Q: What does DFT-r2SCAN give for PaRuIn intermetallic (C2/m)?
A: The DOS at the Fermi level (SOC included) is 0.61 per eV per atom.

Task: estimate the DFT-r2SCAN result for Ba₃AgGa intermetallic (C2/m).
Answer: electron occupation of the 4p subshell per gallium atom 2.8 and occupied Ga 4p band center relative to the Fermi level -1.72 eV

Q: What does DFT-r2SCAN give for Y3Ru2Ir (P4/mmm)?
A: The bulk modulus K is 127 GPa.

Task: estimate the r2SCAN+SOC result for FeIF₃ (P2₁/c).
Answer: I orbital magnetic moment (spin quantization axis along b) -0.002 Bohr magnetons